First-principles data

r2SCAN+rVV10 predicts that Pt(111) (Fm3̄m) on top of Mg₄Ta₂O₉(0001) (P3̄c1) has a minimum distance across the interface d_min of 2.42 angstrom and an interface dipole potential step ΔV of 1.49 eV. r2SCAN+rVV10 gives Mg(101̄1) (P6₃/mmc) on top of ScPO₄(110) (I4₁/amd), lattice match 2 a minimum distance across the interface d_min of 2.02 angstrom and an interface dipole potential step ΔV of -0.0418 eV. r2SCAN+rVV10 gives Ta₅Ge₃(110) (I4/mcm) on top of AlSb(110) (F4̄3m) a minimum distance across the interface d_min of 2.48 angstrom and an interface dipole potential step ΔV of -0.36 eV. r2SCAN+rVV10 predicts that P-62m TaN(10-11) on Fm-3m ZrO2(110) has a minimum distance across the interface d_min of 1.90 angstrom and an interface dipole potential step ΔV of 1.42 eV. r2SCAN+rVV10 predicts that Ti₂O(0001) (P3̄m1) on top of YOF(0001) (R3̄m) has a minimum distance across the interface d_min of 2.10 angstrom and an interface dipole potential step ΔV of 2.33 eV. r2SCAN+rVV10 gives LaTe(100) (Fm3̄m) on top of MoS₂(0001) (P6₃/mmc) a minimum distance across the interface d_min of 2.88 angstrom and an interface dipole potential step ΔV of -1.95 eV. r2SCAN+rVV10 gives SiO₂(011̄1) (P3₂21) on top of NaBr(110) (Fm3̄m) a minimum distance across the interface d_min of 2.12 angstrom. r2SCAN+rVV10 predicts that TaN(101̄0) (P6̄m2) on top of Na₃AgO₂(110) (Ibam) has a minimum distance across the interface d_min of 1.88 angstrom and an interface dipole potential step ΔV of 4.30 eV. r2SCAN+rVV10 predicts that Ag₃Sn(001) (Pmmn) on top of SrCaGe(101) (Pnma) has a minimum distance across the interface d_min of 2.74 angstrom and an interface dipole potential step ΔV of 2.12 eV. r2SCAN+rVV10 gives NiAl(110) (Pm3̄m) on top of MgGeAs₂(110) (I4̄2d) a minimum distance across the interface d_min of 2.42 angstrom and an interface dipole potential step ΔV of 0.45 eV. r2SCAN+rVV10 predicts that Sr(101̄0) (P6₃/mmc) on top of GaN(101̄0) (P6₃mc) has a minimum distance across the interface d_min of 2.42 angstrom and an interface dipole potential step ΔV of -1.84 eV. r2SCAN+rVV10 predicts that Ti₂GaC(0001) (P6₃/mmc) on top of Fe(111) (Im3̄m) has a minimum distance across the interface d_min of 2.25 angstrom. r2SCAN+rVV10 predicts that P42/mnm TaO2(100) on I-43d Bi4Si3O12(110) has a minimum distance across the interface d_min of 1.92 angstrom. r2SCAN+rVV10 gives MgAu(100) (Pm3̄m) on top of SiC(100) (F4̄3m) a minimum distance across the interface d_min of 2.06 angstrom. r2SCAN+rVV10 predicts that TiAlN₂(001) (P4/mmm) [rock salt (100)] on top of MgO(100) (Fm3̄m) has a minimum distance across the interface d_min of 2.06 angstrom and an interface dipole potential step ΔV of 2.36 eV. r2SCAN+rVV10 gives PtAs₂(100) (Pa3̄) on top of PbTiO₃(210) (P4mm) a minimum distance across the interface d_min of 1.81 angstrom. r2SCAN+rVV10 predicts that CuI(100) (F4̄3m) on top of Si(100) (Fd3̄m) has a minimum distance across the interface d_min of 2.26 angstrom and an interface dipole potential step ΔV of 0.631 eV. r2SCAN+rVV10 gives Ta₅B₆(010) (Cmmm) on top of ScAuSn(100) (F4̄3m) a minimum distance across the interface d_min of 2.18 angstrom. r2SCAN+rVV10 predicts that Pm-3n Nb3Pt(111) on P63mc ZnS(0001)A [4H polytype] has a minimum distance across the interface d_min of 2.36 angstrom and an interface dipole potential step ΔV of -0.58 eV. r2SCAN+rVV10 predicts that La₂BiO₂(101) (I4/mmm) on top of Ga₂AsP(001) (P4̄m2) [zincblende (100)] has a minimum distance across the interface d_min of 1.88 angstrom and an interface dipole potential step ΔV of -2.65 eV. r2SCAN+rVV10 predicts that LuS(100) (Fm3̄m) on top of MgS(100) (Fm3̄m) has a minimum distance across the interface d_min of 2.62 angstrom and an interface dipole potential step ΔV of 0.281 eV. r2SCAN+rVV10 predicts that Fm-3m Ag(111) on P-3m1 HfS2(0001) has a minimum distance across the interface d_min of 2.70 angstrom and an interface dipole potential step ΔV of -0.48 eV. r2SCAN+rVV10 predicts that Pd₅B₂(100) (C2/c) on top of KErS₂(101̄4) (R3̄m) has a minimum distance across the interface d_min of 2.42 angstrom and an interface dipole potential step ΔV of 1.18 eV. r2SCAN+rVV10 gives CrB(010) (Cmcm) on top of FeNi₃(110) (Pm3̄m) a minimum distance across the interface d_min of 1.88 angstrom. r2SCAN+rVV10 gives Ti₃AlC(100) (Pm3̄m) on top of TaAs(001) (I4₁md) a minimum distance across the interface d_min of 2.10 angstrom and a contact potential of -0.05 eV. r2SCAN+rVV10 gives TiN(100) (Fm3̄m) on top of ZnAl₂Se₄(100) (I4̄) a minimum distance across the interface d_min of 2.87 angstrom and an interface dipole potential step ΔV of -1.29 eV. r2SCAN+rVV10 gives P6/mmm TaB2(10-11) on Ia-3 In2O3(110) a minimum distance across the interface d_min of 1.43 angstrom and an interface dipole potential step ΔV of 0.44 eV. r2SCAN+rVV10 predicts that Nb₃Se₄(101̄0) (P6₃/m) on top of MgSb₂O₆(001) (P4₂/mnm) has a minimum distance across the interface d_min of 1.78 angstrom and an interface dipole potential step ΔV of -1.94 eV. r2SCAN+rVV10 gives Fm-3m PrH2(111) on Pmc21 ScAlN2(010) [wurtzite (10-10)] a minimum distance across the interface d_min of 2.03 angstrom and an interface dipole potential step ΔV of 0.930 eV. r2SCAN+rVV10 predicts that Ta(110) (Im3̄m) on top of NdRhO₃(001) (Pnma) has a minimum distance across the interface d_min of 2.05 angstrom and an interface dipole potential step ΔV of 0.253 eV. r2SCAN+rVV10 gives Zn(0001) (P6₃/mmc) on top of InN(0001)A (P6₃mc) a minimum distance across the interface d_min of 1.90 angstrom and an interface dipole potential step ΔV of -0.13 eV. r2SCAN+rVV10 predicts that Ag(110) (Fm3̄m) on top of AlAs(110) (F4̄3m) has a minimum distance across the interface d_min of 2.56 angstrom and an interface dipole potential step ΔV of -0.51 eV.